Compound & Symmetry & Method & Result \\
\hline
Zr$_2$TaC$_3$ & P-3m1 & GGA-PBE & unit cell volume (6 atoms) 74.16 Å³ \\
hexagonal LaBr$_3$ & P6$_3$/m & r²SCAN+rVV10 & unit cell volume 247.6 Å³; number of formula units Z 2 \\
Ac3SbSe3 & R3c & r²SCAN+rVV10 & unit cell volume (hexagonal axes, 42 atoms) 1301 Å³ \\
Ga$_4$NPAs$_2$ & Pm & GGA-PBEsol & unit cell volume (Z = 1) 150.1 Å³; volume per atom 18.76 Å³ \\
CsKH$_2$I$_4$ & I422 & TPSSh & unit cell volume (16 atoms) 669.0 Å³ \\
RbLaSe$_2$ & R-3m & PET-OMat-S (machine-learned potential) & unit cell volume (hexagonal axes, 12 atoms) 416.9 Å³; volume per atom 34.74 Å³ \\
Pb5(PO4)3Cl & P63/m & r²SCAN0 & unit cell volume (Z = 2) 632.9 Å³ \\
Zn$_6$CTeCl$_6$ & P4/mmm & GGA-PBEsol & unit cell volume (Z = 1) 261.5 Å³ \\
Fe3Zn & P4/mmm & r²SCAN & unit cell volume (Z = 1) 49.29 Å³ \\
ZnIn2Te4 & P-42m & r²SCAN+rVV10 & unit cell volume 234.3 Å³; number of atoms in the cell 7 \\
Ag$_2$CdSiSeS$_3$ & Pc & HSE & unit cell volume 374.1 Å³; number of atoms in the cell 16 \\
KCuS & Cmcm & r²SCAN+rVV10 & unit cell volume 317.2 Å³; number of formula units Z 4 \\
Si10GeCSn8 & P1 & PET-OMat-S (machine-learned potential) & unit cell volume (Z = 1) 492.5 Å³ \\
RbGdTiO$_4$ & P-42$_1$m & r²SCAN & unit cell volume (Z = 4) 401.0 Å³ \\
Rb2Na2GeS4 & C2/c & r²SCAN+rVV10 & unit cell volume (Z = 4) 985.7 Å³ \\
Ca$_2$CdZnSe$_4$ & Amm2 & r²SCAN+D4 & unit cell volume 477.8 Å³; number of formula units Z 2; volume per atom 29.86 Å³ \\